First-principles data

Crystal; Symmetry; Theory; Result
Hf3TiN2; Amm2, No. 38; PET-OMat-S (machine-learned potential); "cell volume 176.9 Å³; number of formula units Z 2; volume per atom 14.74 Å³"
Ca2MnPtSi2O10; P2/c, No. 13; DFT-r2SCAN; "unit cell volume 360.0 Å³; number of atoms in the cell 32"
K4CdP2; R-3m; PET-OMat-S (machine-learned potential); "volume of the conventional unit cell (hexagonal axes) 773.6 Å³; number of atoms in the cell 21"
BiTaO4; Cm; DFT-PBEsol; "unit-cell volume 181.5 Å³; number of formula units Z 2; volume per atom 15.12 Å³"
Y4Te3Se3S; C2; DFT-PBEsol; unit cell volume (22 atoms) 621.0 Å³
MgO (magnesia); P63mc, No. 186; LDA+U; "cell volume V (Z = 10) 231.4 Å³; volume per atom 11.57 Å³"
Cs3CuCl5; I422; r2SCAN+U+rVV10; "volume of the unit cell 1200 Å³; number of atoms in the cell 36"
V2H (divanadium hydride); C222, No. 21; DFT-r2SCAN; "volume of the unit cell 58.08 Å³; number of atoms in the cell 6"
CuBiW2O8; P1, No. 1; vdW-DF-C09; "cell volume 157.7 Å³; number of atoms in the cell 12; volume per atom 13.14 Å³"
Ga3AlN4; Cm, No. 8; GFN1-xTB (tight binding); "conventional cell volume 204.8 Å³; number of atoms in the cell 16"
BSiAsN4; R3, No. 146; PET-OMat-S (machine-learned potential); "unit cell volume (hexagonal axes) 278.1 Å³; number of atoms in the cell 21; volume per atom 13.24 Å³"
TaSnSe4; P-3m1; rev-vdW-DF2; "conventional cell volume 144.3 Å³; number of atoms in the cell 6"